orthorhombic O16Sn7Ti (Fmmm, no. 69) was studied in HSE06, where its net moment equals 0.00 μB/formula unit.
hexagonal BiO9W3 (P6/mmm, no. 191) was studied in r2SCAN, where its magnetic moment equals 0.99 μB per formula unit.
monoclinic LaNaSe4Si (P21, no. 4) was studied in r²SCAN+rVV10, where its net magnetic moment equals 0.00 μB per formula unit.
Within SCAN, V3Se2S2 (Cm) (remark: doubtful: the cells may be in different spin or electronic states, so their differences needn't come from the stated change; another spin order may be lower) is found to have a magnetic moment of 2.23 μB per formula unit.
NaPb2SbS4 (Fmm2) was studied in r²SCAN+rVV10, where its magnetic moment equals 0.00 μB per formula unit.
Within r²SCAN+rVV10, trigonal Bi2S (P-3m1, no. 164) is found to have a magnetic moment of 0.00 μB per formula unit.
Within r2SCAN, Fe17Ni12 (I-43m) is found to have a magnetic moment of 57.74 μB per formula unit.
Within r2SCAN, tetragonal AlGaMn2 (P4/mmm, no. 123) (remark: other calculations of this phase find no net moment) is found to have a net magnetisation of 5.32 μB per formula unit.
Within r2SCAN, Ba3Sc2Cu6Pb2O5 (Pmm2) is found to have a magnetic moment per formula unit of 0.00 μB.
Within r2SCAN, orthorhombic Cr3Mn (Immm, no. 71) is found to have a net magnetic moment of 0.00 μB/formula unit.
Within r2SCAN, orthorhombic BF5Pd (Imm2, no. 44) is found to have a magnetic moment per formula unit of 0.00 μB.
orthorhombic B4Mn2W (Immm, no. 71) was studied in r2SCAN, where its total spin moment per formula unit equals 4.19 μB.